spinel magnesium gallate was studied in GFN1-xTB (tight binding), where its cell volume (Z = 8) equals 617.6 Å³.
Within EAM (force field), FePt2Ni (P2/m) is found to have a conventional cell volume (Z = 1) of 50.59 Å³.
Ca2AuMg (P4/mmm, tetragonal) was studied in optPBE-vdW, where its unit cell volume equals 106.4 Å³, its number of atoms in the cell equals 4 and its volume per atom equals 26.59 Å³.
Within r²SCAN+rVV10, KCuAsCl6 (C2, monoclinic) is found to have a conventional cell volume of 479.3 Å³ and a number of atoms in the cell of 18.